Compound & Space group & Method & Remark & Result \\
\hline
PdSeS & P212121 & r²SCAN+rVV10 & - & total spin moment 0.00 μB/formula unit \\
GeMo$_3$ & P4$_2$/nbc, tetragonal & r²SCAN & - & net magnetic moment 0.00 μB per formula unit \\
Co$_3$Mn$_3$O$_5$S & P31m, trigonal & r²SCAN & not the ground state & net moment 18.66 μB/formula unit \\
CoGaSe$_3$ & P1, triclinic & r²SCAN+rVV10 & the magnetic order is undecided & total spin moment 0.54 μB/formula unit \\